La2Ag3Al4Sn in P-4m2; DFT (r2SCAN); energy above hull 54 meV/atom; cohesive energy 3.84 eV/atom; states at Fermi level 0.37 per eV per atom; unenhanced Sommerfeld coefficient 8.7 mJ/(mol K²); density 6.29 g/cm³; formation energy with spin-orbit coupling -0.431 eV/atom
Bi4Te5S in Cm; r²SCAN+rVV10; vibrational entropy (50 K) 108 J/(mol K); vibrational entropy (100 K) 236 J/(mol K); vibrational entropy (200 K) 394 J/(mol K); vibrational entropy (298 K) 491 J/(mol K); vibrational entropy (600 K) 664 J/(mol K); vibrational entropy (1000 K) 791 J/(mol K)
Ni9Al3C in P4/mmm; DFT (r2SCAN); energy above hull 55 meV/atom; cohesive energy 4.97 eV/atom; states at Fermi level 0.57 per eV per atom; unenhanced Sommerfeld coefficient 17.4 mJ/(mol K²); density 7.37 g/cm³
TiNi8Ga3 in Immm; r²SCAN, harmonic, at constant volume; harmonic heat capacity at 298 K by r2SCAN 277 J/(mol K)
Zr2CuGeSi3 in Cmcm; DFT (r2SCAN); energy above hull 14 meV/atom; cohesive energy 5.32 eV/atom; states at Fermi level 0.27 per eV per atom; unenhanced Sommerfeld coefficient 4.41 mJ/(mol K²); density 5.86 g/cm³
melt-quenched amorphous Hf0.54Si0.24Sr0.11Zr0.11O1.89; r²SCAN+rVV10 (remark: a learned potential made the glass); vibrational entropy at 300 K 2.33 k_B per atom; zero-point energy 74.8 meV/atom
Ti3MoCo2, (101) film, about 9 Å thick ({310} on the underlying cubic axes); PBEsol+DMFT; electronic heat capacity coefficient γ 23.796 mJ/(mol K²)
RhIn8Bi2 in Cm; DFT (r2SCAN); energy above hull 92 meV/atom; cohesive energy 2.74 eV/atom; states at Fermi level 0.46 per eV per atom; unenhanced Sommerfeld coefficient 11.9 mJ/(mol K²); density 8.26 g/cm³; formation energy with spin-orbit coupling -0.083 eV/atom
NaEr(PO4)F in C2/m; DFT (r2SCAN); vibrational entropy (50 K) 11.2 J/(mol K); vibrational entropy (100 K) 44.0 J/(mol K); vibrational entropy (200 K) 110.4 J/(mol K); vibrational entropy (298 K) 163.2 J/(mol K); vibrational entropy (600 K) 276.8 J/(mol K); vibrational entropy (1000 K) 372.0 J/(mol K)
AgIn2-based alloy with site fractions of 3/8 Fe on the Ag sublattice and 8/16 Bi on the In sublattice; DFT (r2SCAN) (remark: it fails the test of stability); volume change on forming from the elements -9.50 %; heat of formation 0.107 eV/atom; energy above competing phases 0.13 eV/atom
SnPb in P4/mmm; PET-OMAD-S (machine-learned potential); mean linear thermal expansion coefficient at 300 K 27.63 10⁻⁶/K; mean Grüneisen parameter at 300 K 2.732; heat capacity at constant pressure at 300 K 52.92 J/(mol K); entropy at 298.15 K 119.24 J/(mol K)
LaCuO3 in R-3c; PBEsol+DMFT; electronic heat capacity coefficient γ 3.675 mJ/(mol K²)
NbPt9In2 in P4/mmm; DFT (r2SCAN); energy above hull 0.0 meV/atom; cohesive energy 5.77 eV/atom; states at Fermi level 0.38 per eV per atom; unenhanced Sommerfeld coefficient 10.7 mJ/(mol K²); density 17.97 g/cm³; formation energy with spin-orbit coupling -0.541 eV/atom
Ca2Rh4IrB4 in Fmmm; DFT (r2SCAN); energy above hull 6 meV/atom; cohesive energy 5.97 eV/atom; states at Fermi level 0.36 per eV per atom; unenhanced Sommerfeld coefficient 9.2 mJ/(mol K²); density 8.06 g/cm³; formation energy with spin-orbit coupling -0.705 eV/atom
ZrSiAs in Pnma; DFT (r2SCAN); energy above hull 91 meV/atom; cohesive energy 5.21 eV/atom; states at Fermi level 0.45 per eV per atom; unenhanced Sommerfeld coefficient 3.21 mJ/(mol K²); density 5.92 g/cm³
V5Fe5Si6 in Amm2; DFT (r2SCAN); energy above hull 25 meV/atom; cohesive energy 5.08 eV/atom; states at Fermi level 0.54 per eV per atom; unenhanced Sommerfeld coefficient 20.5 mJ/(mol K²); density 6.03 g/cm³
melt-quenched amorphous Ga0.45In0.36Sn0.11Zn0.08O1.515; r²SCAN+rVV10 (remark: a learned potential made the glass); vibrational entropy at 300 K 2.49 k_B per atom; zero-point energy 66.0 meV/atom
ZrCu6In6 in Immm; DFT (r2SCAN); energy above hull 7 meV/atom; cohesive energy 3.47 eV/atom; states at Fermi level 0.24 per eV per atom; unenhanced Sommerfeld coefficient 7.4 mJ/(mol K²); density 8.75 g/cm³
Ni12SnB5 in Immm; DFT (r2SCAN); energy above hull 87 meV/atom; cohesive energy 5.19 eV/atom; states at Fermi level 0.52 per eV per atom; unenhanced Sommerfeld coefficient 22.1 mJ/(mol K²); density 8.43 g/cm³; formation energy with spin-orbit coupling -0.190 eV/atom
NbMo4Ir5 in P4/mmm; DFT (r2SCAN); energy above hull 41 meV/atom; cohesive energy 6.83 eV/atom; states at Fermi level 0.55 per eV per atom; unenhanced Sommerfeld coefficient 13.0 mJ/(mol K²); density 15.96 g/cm³; formation energy with spin-orbit coupling -0.372 eV/atom
AuGaZrO4 in C2/c; PET-MAD, harmonic, at constant volume, on a structure that the potential relaxed and DFT didn't; harmonic heat capacity at 298 K by a learned potential 136.5 J/(mol K)
CsRbCa2Bi2 in P4mm; r²SCAN+rVV10; vibrational entropy (50 K) 75.0 J/(mol K); vibrational entropy (100 K) 151.2 J/(mol K); vibrational entropy (200 K) 245.4 J/(mol K); vibrational entropy (298 K) 303.0 J/(mol K); vibrational entropy (600 K) 406.8 J/(mol K); vibrational entropy (1000 K) 483.0 J/(mol K)
Nb2AsP in R3m, in the Hf2AsP lattice; PBEsol+DMFT; electronic heat capacity coefficient γ 9.676 mJ/(mol K²)
Li2MgSi in P-43m, element: Li; r²SCAN, harmonic; ratio of the lowest phonon gap's upper edge to its lower (1 if there is no gap) by r2SCAN 1; zero-point energy by r2SCAN 48.4 meV per atom; vibrational entropy at 298 K by r2SCAN 92.4 J/(mol K); mean frequency of Li's vibrations by r2SCAN 296 cm⁻¹; mean force constant of Li by r2SCAN 40 N/m; root-mean-square displacement of Li along one axis at 0 K by r2SCAN 0.0991 Å